When monoclinic C14H19N3 (space group P2_1) is calculated with r²SCAN+rVV10, the elastic constant (C11) is 17.3 GPa, the elastic constant (C12) is 7.4 GPa, the elastic constant (C13) is 8.1 GPa, the elastic constant (C22) is 21.3 GPa, the elastic constant (C23) is 3.8 GPa and the elastic constant (C33) is 28.4 GPa.
When orthorhombic AlKH4 (space group Pnma) is calculated with r2SCAN meta-GGA, the elastic constant (C11) is 20.1 GPa, the elastic constant (C12) is 12.5 GPa, the elastic constant (C13) is 5.6 GPa, the elastic constant (C22) is 21.3 GPa, the elastic constant (C23) is 3.7 GPa and the elastic constant (C33) is 28.6 GPa.
We ran r2SCAN meta-GGA on tetragonal Ga4ZnRh (space group I4/mcm) and found that its elastic constant (C11) is 137 GPa, its elastic constant (C12) is 73.1 GPa, its elastic constant (C13) is 71.1 GPa, its elastic constant (C33) is 216 GPa, its elastic constant (C44) is 9.9 GPa and its elastic constant (C66) is 28.4 GPa.
We ran r²SCAN+rVV10 on monoclinic MgB2F8 (space group C2/m) and found that its elastic constant (C44) is 30.7 GPa, its elastic constant (C55) is 37.0 GPa, its elastic constant (C66) is 34.8 GPa, its elastic constant (C15) is 13.7 GPa, its elastic constant (C25) is -17.3 GPa and its elastic constant (C35) is 0.8 GPa.
We ran r²SCAN+U+rVV10 on Co(NH3)2Cl2 (space group C2/m) and found that its elastic constant (C11) is 46.1 GPa, its elastic constant (C12) is 18.8 GPa, its elastic constant (C13) is 11.8 GPa, its elastic constant (C22) is 55.8 GPa, its elastic constant (C23) is 19.1 GPa and its elastic constant (C33) is 45.9 GPa.
We ran r2SCAN meta-GGA on orthorhombic Al2Ag10Sr (space group Fmmm) and found that its elastic constant (C44) is 43.4 GPa, its elastic constant (C55) is 23.5 GPa and its elastic constant (C66) is 15.7 GPa.
We ran r2SCAN meta-GGA on TiTaFe4 (space group P-3m1) and found that its elastic constant (C11) is 307 GPa, its elastic constant (C12) is 106 GPa, its elastic constant (C13) is 85.9 GPa, its elastic constant (C33) is 313 GPa, its elastic constant (C44) is 75.5 GPa and its elastic constant (C14) is -1.9 GPa.
We ran r²SCAN+U and PBEsol+U on MnTiVSe4 (space group Cm) and found that its elastic constant (C44) is 37.4 GPa, its elastic constant (C55) is 34.4 GPa, its elastic constant (C66) is 21.8 GPa, its elastic constant (C15) is -2.2 GPa, its elastic constant (C25) is 3.8 GPa and its elastic constant (C35) is -1.8 GPa.
We ran r2SCAN meta-GGA on monoclinic SnGe2O6 (space group C2/c) and found that its elastic constant (C44) is 41.8 GPa, its elastic constant (C55) is 48.0 GPa, its elastic constant (C66) is 65.7 GPa, its elastic constant (C15) is 0.5 GPa, its elastic constant (C25) is -3.0 GPa and its elastic constant (C35) is -3.6 GPa.
When monoclinic K2NiZr2F12·6H2O (space group P2_1/c) is calculated with r²SCAN+U, the elastic constant (C11) is 34.2 GPa, the elastic constant (C12) is 21.3 GPa, the elastic constant (C13) is 21.5 GPa, the elastic constant (C22) is 58.5 GPa, the elastic constant (C23) is 20.0 GPa and the elastic constant (C33) is 54.1 GPa.
When Zn3Ga2Te6 (space group C2) is calculated with r²SCAN+rVV10, the elastic constant (C46) is 2.1 GPa.
When monoclinic TaCoBaO5 (space group C2/c) is calculated with r²SCAN+U (remark: elastically unstable), the elastic constant (C46) is 22.6 GPa.
We ran r²SCAN+U+rVV10 on triclinic C6H20CuNiO16 (space group P-1) and found that its elastic constant (C44) is 16.4 GPa, its elastic constant (C55) is 11.9 GPa, its elastic constant (C66) is 11.9 GPa, its elastic constant (C14) is -4.7 GPa, its elastic constant (C15) is 8.2 GPa and its elastic constant (C16) is -12.1 GPa.
We ran r²SCAN+U on Cr3BO6 (space group Pnma) and found that its elastic constant (C44) is 155 GPa, its elastic constant (C55) is 137 GPa and its elastic constant (C66) is 112 GPa.
We ran r2SCAN meta-GGA on tetragonal Ir3WTi4 (space group I4/mmm) and found that its elastic constant (C11) is 371 GPa, its elastic constant (C12) is 165 GPa, its elastic constant (C13) is 156 GPa, its elastic constant (C33) is 419 GPa, its elastic constant (C44) is 99.9 GPa and its elastic constant (C66) is 35.2 GPa.
When rhombohedral Zn4Pt3 (space group R-3m) is calculated with r2SCAN meta-GGA, the elastic constant (C11) is 229 GPa, the elastic constant (C12) is 140 GPa, the elastic constant (C13) is 113 GPa, the elastic constant (C33) is 215 GPa, the elastic constant (C44) is 22.0 GPa and the elastic constant (C14) is -5.3 GPa.